Calculated properties

Compound, Symmetry, Case, Theory, Surface electron affinity χ [eV]
BeCdSn₂As₄, "I4̄, #82", "(001) facet, top layer half a layer of CdSn, then 2 As, from the bulk band edges", r²SCAN+rVV10, 3.9